| Compound | Symmetry | System | observed | Method | Remark | Result |
|---|---|---|---|---|---|---|
| C<sub>10</sub>H<sub>10</sub>N<sub>8</sub>O<sub>6</sub>S | C2/c | - | - | r2SCAN+rVV10 shifted to the HSE06 gap | - | zero-frequency electronic refractive index 1.80; ion-clamped dielectric constant 3.23; real refractive index (589 nm) 1.84; Δn(λ → ∞) 0.461; birefringence Δn at 589 nm 0.522; reciprocal dispersive power 23 |
| AlSiTe | R-3m | +3% shear strain between [1-100] and [0001] | - | rev-vdW-DF2 | - | lowest zone-center optical phonon frequency (negative if imaginary) 42.49 cm^-1; direction-averaged lattice contribution to the thermal conductivity at 300 K 17.50 W/mK; basal-plane (⊥ c) lattice thermal conductivity at T = 300 K 24.93 W/mK; lattice thermal conductivity in the c direction at 300 K 2.646 W/mK; isotropic average of the lattice thermal conductivity tensor at 300 K in the absence of isotopic disorder 19.41 W/mK |
| LiRbS<sub>2</sub>Zn | C2/c | - | - | PBEsol | - | cell volume per atom 22 Å³/atom |
| BiOCl on GaGeTe | - | - | - | r2SCAN+rVV10 with HSE06 band edges | - | conduction band offset E<sub>c</sub>(BiOCl) − E<sub>c</sub>(GaGeTe) -0.923 eV |
| perovskite strontium plutonate | - | - | - | r2SCAN+U | - | energy above the convex hull 26 meV atom⁻¹; density 8.01 g/cm3 |
| AsIn<sub>2</sub>P | P-3m1 | - | - | PET-OMat-S (machine-learned potential) | - | ΔE<sub>f</sub> 0.0 eV atom⁻¹ |
| MnSO3 | P21/c | - | - | r2SCAN+U and HSE06 | - | centre of the most intense infrared absorption band 854 cm^-1; IR intensity of the most intense mode 825 km/mol; IR intensity summed over all modes 2783 km/mol; highest polar LO phonon frequency 992 cm^-1 |
| PPd<sub>2</sub>SnSr | I4mm | biaxially strained by +2.4% in the (001) plane | - | LDA (VWN) | - | mean density of states in a window of roughly ±0.2 eV centred on E<sub>F</sub> 0.429 states/eV per atom |
| MnSb<sub>2</sub>Zr<sub>6</sub> | P-62m | - | - | r2SCAN + SOC | - | magnetocrystalline anisotropy constant 0.24 MJ/m³; MAE 0.29 meV per magnetic atom |
| LaMn<sub>2</sub>P<sub>2</sub> | I4/mmm | - | - | r2SCAN | - | NN Mn–P separation 2.41 Å; NN La–P separation 3.20 Å |
| F<sub>3</sub>OSb | P-1 | fluorine monovacancy, site multiplicity 2, Wyckoff letter i, coordinates 0.4, 0.13, 0.27 | - | r2SCAN+rVV10 with HSE06 band edges | - | no-phonon line energy for hole trapping by the defect in charge state 0 2.99 eV; Franck-Condon shift d<sub>FC</sub> for capture of a hole by a center of charge 0 1.75 eV; average phonon energy ⟨ħω⟩ for hole trapping at a defect of charge 0 44 meV; lower bound to the Huang-Rhys S factor for hole capture at a centre in charge state 0 39.8; classical hole capture barrier (q = 0) 0.22 eV; photoluminescence peak energy for radiative recombination of a valence-band hole with the defect in charge state 0 1.23 eV |
| Ni₂ScCeGe₂ | No. 164 | - | - | r2SCAN | - | 3d orbital population per Ni atom (occupied states) 8.9; occupied Ni 3d band center relative to the Fermi level -1.91 eV; 4s orbital population per Ge atom (occupied states) 1.4; occupied Ge 4s band center relative to the Fermi level -8.90 eV; 4p orbital population per Ge atom (occupied states) 3.2; occupied Ge 4p band center relative to the Fermi level -2.78 eV |
| B<sub>2</sub>FO<sub>4</sub>Sb | P3<sub>2</sub> | - | - | r2SCAN | - | 2p orbital population per O atom (occupied states) 4.9; oxygen 2p band centre (filled states only, valence band top at zero) -3.87 eV; 2p orbital population per F atom (occupied states) 5.5; fluorine 2p band centre (filled states only, valence band top at zero) -4.04 eV |
| amorphous ZrO2 | - | P on O's site, mean over sites, Fermi level at the valence band's top, against black P and O2 molecules | - | r2SCAN | the same calculation in HSE06 failed its lab check; a learned potential made the glass | defect formation energy E<sub>f</sub> in the +1 charge state 4.62 eV; defect formation energy E<sub>f</sub> in the 0 charge state 7.71 eV; defect formation energy E<sub>f</sub> in the -1 charge state 9.89 eV |
| La<sub>2</sub>NiSi<sub>2</sub>Zn | Pmm2 | - | - | r2SCAN | - | mean density of states in a window of roughly ±0.2 eV centred on E<sub>F</sub> 0.665 states/eV per atom; direction-averaged Drude plasma frequency 2.602 eV; (ρλ)_avg over directions 23.69 10⁻¹⁶ Ω m² |
| Cd<sub>0.625</sub>Hg<sub>0.375</sub>Te–MgTe heterointerface on Zn<sub>0.0625</sub>Cd<sub>0.9375</sub>Te(001) | - | - | - | HSE06 + SOC | - | conduction band offset E<sub>c</sub>(MgTe) − E<sub>c</sub>(Cd0.625Hg0.375Te) 1.484 eV; valence band offset E<sub>v</sub>(Cd0.625Hg0.375Te) − E<sub>v</sub>(MgTe) 0.879 eV; computed bandgap of Cd0.625Hg0.375Te 0.599 eV; computed bandgap of MgTe 2.962 eV |
| TiAu5 | Cmmm | at 5 GPa | - | EAM (force field) | - | cell volume per atom 17 Å³/atom |
| orthorhombic silver indium sulfide | - | - | AgInS2 (chalcopyrite, I-42d): density = 5 g/cm³ (X-ray), bulk modulus = 54.1 GPa | r2SCAN | - | G-modulus 14.9 GPa; tensile modulus 41.3 GPa; lateral contraction ratio ν 0.38; density 4.83 g/cm3; bulk modulus 58.0 GPa; universal anisotropy index A^U 0.24 |
| Ag<sub>4</sub>GeSiTe<sub>6</sub> | Cm | - | - | r2SCAN | - | lowest zone-center optical phonon frequency (negative if imaginary) 23.53 cm^-1 |
| Y3IrGa3Si2 | P-62m | - | - | r2SCAN | - | ΔE<sub>f</sub> -0.9 eV atom⁻¹ |
| EuF<sub>8</sub>Li<sub>2</sub>Y | I-4 | - | - | r2SCAN shifted to the HSE06 gap | - | index of refraction at 589 nm for light polarized perpendicular to the c-axis 1.45; n (E ∥ c, λ = 589 nm) 1.46 |
| TiO<sub>2</sub>(110) [P4<sub>2</sub>/mnm] on a 4H SiC(10-10) substrate | - | - | - | r2SCAN+rVV10 with HSE06 band edges | - | valence band offset E<sub>v</sub>(TiO<sub>2</sub>) − E<sub>v</sub>(SiC) -1.33 eV; conduction band offset E<sub>c</sub>(TiO<sub>2</sub>) − E<sub>c</sub>(SiC) -1.10 eV |
| Cu3Au-type MnPt<sub>3</sub> (1 1 1) surface | - | - | - | RPBE | - | adsorption energy of atomic oxygen at the GGA-RPBE level 0.97 eV; adsorption energy of CO calculated with the RPBE functional -1.42 eV; RPBE ΔΔE_ads (O − CO) 2.39 eV |
| Ge<sub>4</sub>Hf<sub>3</sub>Ru<sub>4</sub> | Immm | - | - | r2SCAN | - | cell volume per atom 16 Å³/atom |
| Na2Cr2O7 | P-1 | - | - | r2SCAN | - | first-order pressure coefficient of the electronic gap -10.7 meV/GPa; computed ∂E<sub>g</sub>/∂(ln V) 0.24 eV; computed hydrostatic deformation potential of the lowest direct gap (dE/d ln V) 0.27 eV; bulk modulus 22.5 GPa |
| Ca2Ir2Ga3Al | Cm | - | - | r2SCAN | - | density of states at the Fermi level with spin-orbit coupling 0.47 per eV per atom |
| C<sub>12</sub>H<sub>36</sub>Cl<sub>3</sub>CrO<sub>6</sub>S<sub>6</sub> | R-3 | - | - | r2SCAN+rVV10 | - | J<sub>s</sub> 0.053 T |
| CuInTiZr | P4mm | - | - | r2SCAN | - | ρλ product along the least favorable axis 64.6 ×10⁻¹⁶ Ω m² |
| magnesium orthotellurate | R3 | - | - | r2SCAN | - | elastic stiffness constant C<sub>15</sub> 0.3 GPa |
| calcium iodide | R-3m | 2D sheet, 1 monolayer | - | rVV10 | - | cleavage energy 0.2 J/m^2 |
| BaCaF<sub>8</sub>Sn | Cm | - | - | HSE06+BSE | - | binding energy E<sub>b</sub> of the lowest-energy direct exciton 1.587 eV; excitation energy of the lowest-lying bright excitonic state 5.325 eV; real part of the complex refractive index at 589 nm with excitonic effects 1.537 |
| CuMnInTe3 | Cm | - | - | r2SCAN+rVV10 shifted to the HSE06 gap | - | computed optical absorption onset relative to E<sub>g</sub> 0.08 eV; direct optical absorption onset E<sub>onset</sub> at 10 μm⁻¹ 2.00 eV; direct contribution to the absorption coefficient at 589 nm 12 per μm; ideal solar conversion efficiency of a 0.5 micron thick PV cell without phonon-assisted absorption 28.9 % |